DFT results

Within r²SCAN + spin-orbit coupling, Cu<sub>2</sub>GeO<sub>3</sub> (space group Imm2) (remark: The undoped crystal's own electrons and holes change the coefficient by 10 μV/K or more up to 10²⁰ per cm³ at 300 K, up to 10²¹ at 600 K and up to 10²¹ at 900 K, and the second set's often at heavier doping and lower temperature too. Those values, of which some even have their sign reversed, hang on the gap, and on giving electrons and holes the same relaxation time. r2SCAN can close a real gap. HSE06 gives these bands a gap of 1.30 eV) is found to have an intrinsic electron or hole concentration at 300 K of 1.8e+19 cm⁻³, an intrinsic electron or hole concentration at 600 K of 5.9e+19 cm⁻³ and an intrinsic electron or hole concentration at 900 K of 1.3e+20 cm⁻³.
potassium platinum telluride (K<sub>2</sub>PtTe<sub>2</sub>) (space group Immm) was studied in HSE06 + spin-orbit coupling, where its intrinsic electron or hole concentration at 900 K equals 3.7e+16 cm⁻³.
Within HSE06 + spin-orbit coupling, Ag<sub>2</sub>In<sub>2</sub>TeS<sub>3</sub> (space group C2) is found to have an intrinsic electron or hole concentration at 900 K of 1.1e+16 cm⁻³.
Cu<sub>2</sub>MgSiSe<sub>2</sub>S<sub>2</sub> (space group Fmm2) was studied in r²SCAN + spin-orbit coupling, where its intrinsic electron or hole concentration at 900 K equals 2.5e+15 cm⁻³.